First-principles data

Mn₂Sr₂O₄Se in Pnma
functional: r2SCAN
net magnetic moment μ: 0.00 μ_B/atom

MnBaRbS₄ in P2₁/m
functional: r2SCAN+rVV10
energy above hull (E_hull): 72 meV per atom
energy of cohesion: 4.03 eV per atom
ρ: 3.50 g/cm3